First-principles data

formula	space group	functional	remark	result
Bi4MnSe7 (bismuth manganese selenide)	C2/m, #12	r²SCAN+rVV10	-	total spin moment per formula unit 0.00 μB
KNaSiF6	P321, #150	r2SCAN	-	total magnetization 0.00 μB per formula unit
B20 MnSi	-	PBE	-	total magnetic moment 0.89 μB/formula unit
intermetallic Mn2Fe4Al3In3	I4/mmm, #139	LDA+SOC	another spin order may be lower	net moment per formula unit 13.11 μB
GdVO3 (gadolinium vanadium oxide)	Pnma, #62	PBEsol	not the ground state	total magnetic moment per formula unit 8.91 μB
intermetallic Ba3Co4Ga4	I-42m, #121	r2SCAN	-	total spin moment 0.00 μB/formula unit
NaTmSe2 (sodium thulium selenide)	R-3m, #166	PBEsol	another spin order may be lower	total spin moment 1.85 μB/formula unit
C15 CaAl2	-	r2SCAN	-	total magnetic moment 0.00 μB per formula unit
NiPt6Ga	P4/mmm	PBEsol	-	total magnetic moment per formula unit 0.00 Bohr magnetons
Ta3Fe3B2C	P-62m	PBE	-	magnetic moment 0.00 μB per formula unit
Na4HgAs2	R-3m	r²SCAN+rVV10	-	total magnetic moment per formula unit 0.00 μB
RbPbCl3	Cmmm	r²SCAN+rVV10	-	net moment 0.00 μB/formula unit
In3UI2Cl6	C2/m	r²SCAN+U	-	net moment 0.00 μB/formula unit
Pb2FeSe2Te	P3m1, #156	HSE06	another spin order may be lower	total magnetization 3.97 μB per formula unit
LaFeSe3	R3m	r2SCAN	-	total spin moment per formula unit 0.00 μB
GdAl23Ge6O48	Pm	r2SCAN	the magnetic order is undecided	total spin moment per formula unit 7.00 μB